{"formula": "monoclinic Cd2(PO4)F", "sg": "C2/c", "xc": "HSE06", "calculated E_g^dir [eV]": 4.50, "calculated E_g^SOC [eV]": 4.31}
{"formula": "monoclinic NbV5C3", "sg": "C2/m", "xc": "r2SCAN", "Nb 4d orbital occupancy per atom": 4.2, "normalized first moment of the occupied Nb 4d projected density of states about E_F [eV]": -3.15, "V 3d orbital occupancy per atom": 3.8, "normalized first moment of the occupied V 3d projected density of states about E_F [eV]": -2.35, "C 2p orbital occupancy per atom": 3.3, "normalized first moment of the occupied C 2p projected density of states about E_F [eV]": -4.55}
{"formula": "2H-MoS2", "sg": "P63/mmc", "case": "Ba on Mo's site", "xc": "DD-RSH-CAM", "remark": "further charges may be stable", "ZPL of the conduction-band-to-defect transition (initial charge state 0) [eV]": 1.18, "structural relaxation energy after a defect of charge 0 captures an electron [eV]": 0.11, "mean phonon energy of the q → q − 1 electron-capture transition with q = 0 [meV]": 24, "S (Huang–Rhys, lower bound) for e⁻ capture at q = 0": 4.4, "classical ΔE_b for nonradiative electron capture at charge 0 [eV]": 2.67, "luminescence band maximum for radiative capture of an electron by the defect with charge 0 [eV]": 1.07}
{"formula": "hexagonal Mg3BN3", "sg": "P63/mmc", "xc": "PET-MAD-S 1.6 (machine-learned potential)", "lowest ω_opt(Γ) (< 0 if imaginary) [cm⁻¹]": 56.50}
{"formula": "tetragonal V2WRh", "sg": "P4/mmm", "case": "ruthenium dopant on a rhodium site (Ru_Rh), 1 in 8", "xc": "PBEsol", "D(E) averaged from about 0.4 eV below to about 0.4 eV above E_F [states/eV per atom]": 1.023}
{"formula": "Pmmn CuTe(001) on Pm-3m ScPt(110), fit 4", "xc": "r2SCAN+rVV10", "separation work [J/m^2]": 1.15, "shortest distance across the interface [Å]": 2.83, "Φ(CuTe) − Φ(ScPt) [eV]": 0.980}
{"formula": "tetragonal LuOBr", "sg": "P4/nmm", "case": "electron transport", "xc": "r2SCAN with spin–orbit coupling", "thermoelectric power at 600 K and a carrier density of 1e+18 cm⁻³ [uV/K]": -520, "thermoelectric power at 600 K and a carrier density of 1e+19 cm⁻³ [uV/K]": -324, "thermoelectric power at 600 K and a carrier density of 1e+20 cm⁻³ [uV/K]": -146, "thermoelectric power at 600 K and a carrier density of 1e+21 cm⁻³ [uV/K]": -82}
{"formula": "rhombohedral Na4FeIn3O8", "sg": "R-3m", "xc": "r2SCAN+U", "energy above the ground-state hull [meV per atom]": 19, "crystallographic density D_x [g/cc]": 5.39}
{"formula": "monoclinic LaAu2O4", "sg": "C2/c", "xc": "r2SCAN", "La 5d orbital occupancy per atom": 1.1, "centroid of the occupied La 5d PDOS (E_VBM = 0) [eV]": -4.39, "La 4f orbital occupancy per atom": 0.2, "centroid of the occupied La 4f PDOS (E_VBM = 0) [eV]": -3.28, "Au 5d orbital occupancy per atom": 9.0, "centroid of the occupied Au 5d PDOS (E_VBM = 0) [eV]": -4.53}
{"formula": "KMo2O2(PO4)(P2O7)", "sg": "C2/c", "xc": "r2SCAN+U", "average on-site plus induced spin moment μ_s per Mo [Bohr magnetons]": 1}
{"formula": "monoclinic In2AlGaP2Sb2", "sg": "Pm", "xc": "HSE06", "E_f [eV per atom]": -0.29}
{"formula": "Cu2Au8Sn", "sg": "Cmmm", "xc": "r2SCAN", "Re(ε) at 633 nm": -11, "imaginary part of the relative permittivity at 633 nm": 12}
{"formula": "MgHg2ZnTe4", "sg": "Pmm2", "xc": "HSE12", "K_0 [GPa]": 42}
{"formula": "orthorhombic TmAsS", "sg": "Pnma", "xc": "r2SCAN+rVV10", "spectral bandwidth of optical hyperbolicity [eV]": 0.00, "chroma C*": 14, "L*": 74, "CIE a*": -1, "b* value": 14, "solar absorptance α_s (flat surface) [%]": 50}
{"formula": "hexagonal Ti6Bi2P (10-10) surface", "sg": "P-62m", "case": "12.5 Å film", "xc": "PBEsol+DMFT", "maximum PM-phase persistent d-shell moment [Bohr magnetons]": 0.461, "largest equal-time local magnetic moment of any d shell [Bohr magnetons]": 1.726, "mass enhancement m*/m": 1.334}
{"formula": "orthorhombic Sc2SeS2", "sg": "Immm", "case": "nitrogen dopant on a selenium site (N_Se), in the growth that favours it most", "xc": "r2SCAN with HSE06 band edges", "remark": "further charges may be stable", "formation energy at the VBM for charge state +1 [eV]": 3.69, "formation energy at the VBM for charge state 0 [eV]": 3.50, "formation energy at the VBM for charge state -1 [eV]": 3.65}
{"formula": "amorphous 58.7Ta2O5·27GeO2·14.3TiO2", "xc": "r2SCAN+rVV10", "remark": "a learned potential made the glass", "mass density ρ_m [g/cc]": 6.67}
{"formula": "rhombohedral CsTlO2", "sg": "R-3m", "case": "-1.5% biaxial strain in the (0001) plane", "xc": "PBEsol", "strain energy E_s [meV per atom]": 4.837, "mean in-plane stress σ_∥ (positive = tensile) [GPa]": -2.732}
{"formula": "triclinic MgHgIn2F10", "sg": "P-1", "xc": "HSE06", "remark": "doubtful: it includes the strain energy of another functional's geometry", "E_f [eV per atom]": -2.57}
{"formula": "monoclinic Cu2CdGeSeS3", "sg": "Cm", "case": "Cm order with 50% unlike pairs", "xc": "HSE06", "E_f [eV per atom]": -0.49}
{"formula": "monoclinic TeSe5", "sg": "C2", "case": "bromine dopant on a selenium site (Br_Se), site 4c at 0.11 0.61 0.34", "xc": "r2SCAN+rVV10 with HSE06 band edges", "free-to-bound emission linewidth at room temperature (hole capture in charge state 0) [eV]": 0.32}
{"formula": "cubic Cs4SrPb3F12", "sg": "Im-3m", "xc": "r2SCAN", "calculated band-gap energy [eV]": 3.91}
{"formula": "Mg2IrZn2", "sg": "C2/c", "case": "Au substituting for Zn, 1 in 12", "xc": "r2SCAN", "substitutional energy [eV]": -0.30}
{"formula": "monoclinic C16H18ClNO2", "sg": "P21", "xc": "r2SCAN+rVV10", "conduction-band effective mass [mₑ]": 5.30}
{"formula": "trigonal SrCl2·6H2O", "sg": "P321", "case": "electron transport", "xc": "r2SCAN with spin–orbit coupling", "thermoelectric power at room temperature and a carrier density of 1e+18 cm⁻³ [uV/K]": -396, "thermoelectric power at room temperature and a carrier density of 1e+19 cm⁻³ [uV/K]": -206, "thermoelectric power at room temperature and a carrier density of 1e+20 cm⁻³ [uV/K]": -64}
{"formula": "BaCo2V2O8", "sg": "I41/acd", "xc": "r2SCAN+U", "average Ba vibrational frequency ω_av [cm⁻¹]": 98, "average Co vibrational frequency ω_av [cm⁻¹]": 198, "average V vibrational frequency ω_av [cm⁻¹]": 417, "average O vibrational frequency ω_av [cm⁻¹]": 428}
{"formula": "cubic TaW3", "sg": "Fm-3m", "case": "W 4f XPS peak, reference: tungsten, in space group 229", "xc": "r2SCAN", "electron binding energy with the Fermi level taken as zero [eV]": 30.85, "BE shift [eV]": -0.55, "initial-state shift [eV]": -0.53, "final-state contribution to the CLS [eV]": -0.02}
{"formula": "Sc2WAl3", "sg": "P63/mmc", "xc": "r2SCAN", "atomic volume [Å³/atom]": 18.2}
{"formula": "zinc-blende GeSi", "sg": "F-43m", "case": "Na on Ge's site", "xc": "r2SCAN with HSE06 band edges", "remark": "further charges may be stable", "acceptor ionization energy (0/-) [eV]": 0.03, "transition level ε(0/-) measured down from the CBM [eV]": 1.07, "transition level ε(-/2-) measured from the VBM [eV]": 0.73, "transition level ε(-/2-) measured down from the CBM [eV]": 0.37}
{"formula": "Zn(OH)Cl", "sg": "P63mc", "xc": "r2SCAN+rVV10", "electron DOS mass [mₑ]": 0.34, "hole density-of-states effective mass [mₑ]": 6.66, "smallest vertical gap to the next band up among states near the conduction band edge [eV]": 1.84, "electron effective mass in the lightest direction [mₑ]": 0.33, "heaviest principal electron mass [mₑ]": 0.36, "energy of the lowest opposite-spin conduction state above the conduction band minimum [eV]": 0.00}
{"formula": "trigonal Li2Pt(OH)6", "sg": "P-3", "xc": "r2SCAN+rVV10", "energy above the ground-state hull [meV per atom]": 0.0, "cohesion energy [eV per atom]": 3.97, "crystallographic density D_x [g/cc]": 4.74, "spin-orbit-corrected formation energy per atom [eV per atom]": -1.273}
{"formula": "monoclinic WMoPt3", "sg": "C2/m", "xc": "r2SCAN", "unscreened free-electron (Drude) plasma energy [eV]": 3.78, "lowest bare plasma energy over all polarisations [eV]": 3.03, "energy of the lowest plasmon mode [eV]": 13.24, "LSPR quality factor −ε′/ε″ (λ = 633 nm)": 0.11, "solar absorptance of an opaque sample [%]": 34, "light transmittance τ_v of a 10 nm layer [%]": 13}